Computed values

Calculations on TaW7 [P-4m2, no. 115] with GFN1-xTB (tight binding) yield a cell volume (8 atoms) of 138.3 Å³ and a volume per atom of 17.28 Å³.
With PBE, we obtain for Cd4PTe2Br [Pmm2, no. 25] a cell volume (8 atoms) of 272.5 Å³.
With AM05, we obtain for Sn2RuTaO6 [Pmm2] a cell volume (Z = 1) of 128.0 Å³.
With LDA, we obtain for MgPb4S5 [R-3m, no. 166] a cell volume (hexagonal axes, Z = 3) of 693.8 Å³.
Calculations on wurtzite InP [P63mc, no. 186] with optB88-vdW yield a cell volume (Z = 2) of 107.8 Å³.
With HSE06, we obtain for AlYLaMg [F-43m, no. 216] a cell volume of 431.6 Å³ and a number of atoms in the cell of 16.
Calculations on MoSi [Pm-3m, no. 221] with r2SCAN yield a cell volume of 27.79 Å³, a number of formula units Z of 1 and a volume per atom of 13.90 Å³.
Calculations on VCuO2 [C2/m, no. 12] with r2SCAN yield a cell volume (8 atoms) of 87.60 Å³ and a volume per atom of 10.95 Å³.
With PBEsol+D3(BJ)-ATM, we obtain for CsNbF3 [Pm-3m] a cell volume of 79.46 Å³ and a number of formula units Z of 1.
Calculations on RuSnCrO6 [P42nm, no. 102] with r2SCAN+U yield a cell volume (Z = 2) of 196.2 Å³.
With MACE-MPA-0 (machine-learned potential), we obtain for CaCo2SiPb [I4mm, no. 107] a cell volume (Z = 2) of 182.1 Å³.
Calculations on VGa3O7 [R3m, no. 160] with r2SCAN yield a cell volume (hexagonal axes) of 391.7 Å³ and a number of atoms in the cell of 33.